MgCd₂S₃ (P3m1, #156) by WC => volume of the unit cell (Z = 1) 143.7 Å³, volume per atom 23.95 Å³
TaFeGe (Pnma, #62) by r2SCAN => cell volume V 174.4 Å³, number of atoms in the cell 12
Rb2Al2O(BO3)2 (P-31c) by r2SCAN => volume of the conventional unit cell 381.2 Å³, number of formula units Z 2, volume per atom 14.66 Å³
Sc₃Co₂In₄ (P6̄, #174) by r2SCAN+rVV10 => conventional cell volume (9 atoms) 169.9 Å³, volume per atom 18.88 Å³
HfTiH₃ (Cmme, #67) by r2SCAN => unit cell volume 185.2 Å³, number of formula units Z 4
aluminium (Al) (R3̄m, #166) by LDA => cell volume (hexagonal axes) 143.4 Å³, number of atoms in the cell 9
Er₂Fe₆Co₆P₇ (P6̄, #174) by r2SCAN => unit cell volume (Z = 1) 249.1 Å³
ordered AlAs₀.₅Sb₀.₅ (P4̄m2, #115) by PBE => unit cell volume 214.1 Å³, number of atoms in the cell 8, volume per atom 26.76 Å³
NbIrZn (P6̄m2, #187) by PBEsol => volume of the conventional unit cell 44.81 Å³, number of atoms in the cell 3
ruthenium(IV) sulfide (RuS₂) (P3̄m1, #164) by rev-vdW-DF2 => unit cell volume (Z = 1) 49.90 Å³
In₅AlN₆ (P31m, #157) by PET-OMat-S+D3(BJ) (machine-learned potential) => cell volume 176.5 Å³, number of atoms in the cell 12, volume per atom 14.71 Å³
tetragonal lanthanum orthovanadate by vdW-DF-cx => unit-cell volume 364.8 Å³, number of formula units Z 4
In₂MnSnS₄ (I4̄2m, #121) by HSE06 => volume of the unit cell (Z = 2) 404.6 Å³
alpha-SnS (Pnma) by PBEsol (remark: doubtful: it relaxed to a cell whose proportions differ from the given one's by over 8%) => conventional cell volume (8 atoms) 187.9 Å³
RbKPo (I4̄m2, #119) by PBEsol => cell volume (Z = 2) 302.4 Å³, volume per atom 50.40 Å³
TiAgCu₄ (F4̄3m, #216) by HSE06 => cell volume 323.7 Å³, number of formula units Z 4
Sc2O (I41/amd) by MACE-MPA-0 (machine-learned potential) => cell volume V (12 atoms) 189.8 Å³
CaPd₃Rh₄O₁₂ (Im3̄, #204) by r2SCAN => cell volume V 425.2 Å³, number of formula units Z 2
Ba₈V₇O₂₂ (C2/m, #12) by r2SCAN+U => cell volume V 1109 Å³, number of atoms in the cell 74, volume per atom 14.98 Å³
Na₂YInO₄ (P2/m, #10) by r2SCAN => cell volume V (Z = 1) 104.6 Å³
lanthanum scandium oxide (LaScO₃) (P3m1, #156) by PBE => unit-cell volume (Z = 1) 70.89 Å³, volume per atom 14.18 Å³
WMoSe₂Te₂ (P3m1, #156) by rev-vdW-DF2 => conventional cell volume 136.9 Å³, number of formula units Z 1
Tl₂As₂HfS₆ (P3̄, #147) by PET-MAD-S 1.6 (machine-learned potential) => volume of the unit cell 286.9 Å³, number of formula units Z 1, volume per atom 26.08 Å³
Sn₃S₂Se₄ (C2/m, #12) by PBE+D3(BJ) => unit cell volume (Z = 2) 441.4 Å³
SrNdCu₄ (C2/m, #12) by r2SCAN => unit cell volume 497.5 Å³, number of atoms in the cell 24
Al₃P₂Sb (Imm2, #44) by r2SCAN => cell volume (Z = 2) 277.9 Å³
BaEuF₅ (C2/c, #15) by r2SCAN => unit-cell volume (28 atoms) 434.8 Å³, volume per atom 15.53 Å³
silicon nitride imide (Si₂N₃H) (Cmc2₁, #36) by r2SCAN => unit cell volume (24 atoms) 240.2 Å³
Mg₂Al₃GaO₈ (R3̄m, #166) by PBEsol => unit cell volume (hexagonal axes, 42 atoms) 409.4 Å³, volume per atom 9.748 Å³
H-phase Ti₂CS by PBE => unit cell volume 100.0 Å³, number of formula units Z 2
ZrTiGe (I4/mmm, #139) by HSE06 => unit cell volume (Z = 4) 215.3 Å³
Y₂SiCl₂ (R3̄m, #166) by r2SCAN+rVV10 => cell volume V (hexagonal axes) 392.1 Å³, number of formula units Z 3, volume per atom 26.14 Å³